Simulation summary

With r2SCAN+U, we obtain for MnBaKIO6 in No. 216 a formation enthalpy of -1.8 eV per atom. With DFT-r2SCAN, we obtain for ordered In0.5Ga0.5AlO3 in No. 8 (remark: doubtful: it includes the strain energy of another functional's geometry) a formation enthalpy of -2.5 eV per atom. With DFT-PBEsol, we obtain for Co2RhMo in No. 123 a formation enthalpy of -0.1 eV per atom. With DFT-r2SCAN, we obtain for Cu2YSi2 in No. 129 a formation enthalpy of -0.6 eV per atom.